Calculated properties

| Crystal | Space group | Method | Result |
|---|---|---|---|
| rhombohedral HgZnS2 | No. 160 | PET-OMAD-S (machine-learned potential) | unit cell volume (hexagonal axes) 265.2 Å³; number of formula units Z 3; volume per atom 22.10 Å³ |
| monoclinic Mg2Cd2HgSeTe4 | No. 5 | PBEsol+D3 | unit-cell volume 637.0 Å³; number of atoms in the cell 20 |